First-principles data

mercury(II) hydroxide fluoride (Hg(OH)F) [No. 19]
functional: r2SCAN
50 K vibrational entropy: 17.6 J/(mol K)
100 K vibrational entropy: 40.0 J/(mol K)
200 K vibrational entropy: 75.2 J/(mol K)
298 K vibrational entropy: 100.8 J/(mol K)
600 K vibrational entropy: 153.6 J/(mol K)
1000 K vibrational entropy: 197.6 J/(mol K)

CaRhAsF [P4/nmm], (101) surface, 10.8 Å film
functional: PBEsol+DMFT
electronic heat capacity coefficient: 1.936 mJ/(mol K²)

barium strontium zinc germanide Ba$_{2}$SrZn$_{2}$Ge$_{2}$ [No. 166]
functional: r2SCAN+rVV10
energy above the convex hull: 61 meV/atom
cohesive energy: 3.08 eV per atom
Fermi-level density of states: 0.41 per eV per atom
Sommerfeld constant without mass enhancement: 6.72 mJ/(mol K²)
calculated density: 4.80 g/cm3

Pt-Pd-Sn compound Pt$_{2}$Pd$_{2}$Sn, thin film exposing the (100) face, thickness ≈ 9 Å, indexed as {100} in the underlying tetragonal cell
functional: PBEsol+DMFT
electronic heat capacity coefficient: 8.330 mJ/(mol K²)

Sc-Fe-Cu compound Sc$_{4}$FeCu$_{3}$ [No. 47]
functional: PBEsol+DMFT
electronic heat capacity coefficient: 15.640 mJ/(mol K²)

silver gold antimonide Ag$_{9}$Au$_{2}$Sb [No. 123]
functional: r2SCAN
energy above the convex hull: 24 meV/atom
cohesive energy: 2.95 eV per atom
Fermi-level density of states: 0.29 per eV per atom
Sommerfeld constant without mass enhancement: 8.2 mJ/(mol K²)
calculated density: 11.44 g/cm3
formation enthalpy with spin-orbit coupling: -0.014 eV per atom

Cu$_{2}$Sb:Zn (2 Zn_Sb per 8 Sb sites)
functional: r2SCAN
ΔV/V on formation from the elements: -8.07 %
formation enthalpy: 0.0524 eV/atom
energy relative to competing phases: 0.070 eV/atom

Ti-Bi compound TiBi [No. 198], with the lattice vectors of ZrBi
functional: PBEsol+DMFT
electronic heat capacity coefficient: 5.262 mJ/(mol K²)

NiRhIn2 [P4/mmm]
functional: r2SCAN
energy above the convex hull: 71 meV/atom
cohesive energy: 4.02 eV per atom
Fermi-level density of states: 0.50 per eV per atom
Sommerfeld constant without mass enhancement: 4.68 mJ/(mol K²)
calculated density: 10.27 g/cm3

PdSn$_{3}$:Bi (10 Bi_Sn per 24 Sn sites)
functional: r2SCAN
remark: it fails the test of stability
ΔV/V on formation from the elements: -9.65 %
formation enthalpy: -0.219 eV/atom
energy relative to competing phases: 0.089 eV/atom

HfMn2As2 [I4/mmm], -1% biaxial strain in the (110) plane
functional: PBEsol+DMFT
electronic heat capacity coefficient: 13.290 mJ/(mol K²)

Mg-Ti-Ir compound MgTi$_{2}$Ir [No. 225], with the lattice vectors of MgSc$_{2}$Ir
functional: PBEsol+DMFT
electronic heat capacity coefficient: 17.068 mJ/(mol K²)

MnAlCr4S8 [F-43m]
functional: r2SCAN
energy above the convex hull: 18 meV/atom
cohesive energy: 4.26 eV per atom
Fermi-level density of states: 0.35 per eV per atom
Sommerfeld constant without mass enhancement: 11.5 mJ/(mol K²)
calculated density: 3.58 g/cm3

neodymium gold antimonide NdAuSb$_{2}$ [No. 129]
functional: r2SCAN+rVV10
remark: 4f levels left out
energy above the convex hull: 34 meV/atom
Fermi-level density of states: 0.29 per eV per atom
Sommerfeld constant without mass enhancement: 2.68 mJ/(mol K²)
calculated density: 9.69 g/cm3
formation enthalpy with spin-orbit coupling: -0.805 eV per atom

Ca-Ni compound CaNi$_{3}$ [No. 166]
functional: PBEsol+DMFT
electronic heat capacity coefficient: 19.012 mJ/(mol K²)

lead tin telluride Pb$_{3}$SnTe$_{4}$ [No. 123]
functional: PBEsol
entropy at 298.15 K: 427.04 J/(mol K)